{"formula": "CaBi2HfO6", "sg": "R3, rhombohedral", "case": "v_Hf center, in the growth that favours it most", "xc": "r2SCAN with HSE06 band edges", "defect formation energy ΔHD,q (q = -4, EF = EV) [eV]": 9.49}